Simulation summary

SrZn2As2 [P-3m1]; DFT (PBE); unit-cell volume (5 atoms): 114.7 Å³